cubic InCr₂S₄ (#227) / DFT (r2SCAN) / energy above hull (E_hull): 22 meV/atom / cohesive energy of the solid: 3.95 eV/atom / total DOS at the Fermi energy: 0.31 per eV per atom / unrenormalized Sommerfeld coefficient γ0: 5.11 mJ/(mol K²) / crystal density: 4.12 g/cm³
triclinic SrBi₅O₉ (#1) / r2SCAN+rVV10 / energy above hull (E_hull): 105 meV/atom / cohesive energy of the solid: 4.17 eV/atom / total DOS at the Fermi energy: 0.04 per eV per atom / unrenormalized Sommerfeld coefficient γ0: 1.5 mJ/(mol K²) / crystal density: 8.24 g/cm³ / formation energy per atom including spin-orbit coupling: -1.342 eV/atom
cubic AuCr₂S₄ (#227) / DFT (r2SCAN) / energy above hull (E_hull): 58 meV/atom / cohesive energy of the solid: 3.92 eV/atom / total DOS at the Fermi energy: 0.36 per eV per atom / unrenormalized Sommerfeld coefficient γ0: 6.02 mJ/(mol K²) / crystal density: 5.54 g/cm³ / formation energy per atom including spin-orbit coupling: -0.749 eV/atom
tetragonal TaAgAu (#129) / DFT (r2SCAN) / energy above hull (E_hull): 26 meV/atom / cohesive energy of the solid: 4.85 eV/atom / total DOS at the Fermi energy: 0.35 per eV per atom / unrenormalized Sommerfeld coefficient γ0: 2.46 mJ/(mol K²) / crystal density: 15.42 g/cm³ / formation energy per atom including spin-orbit coupling: -0.108 eV/atom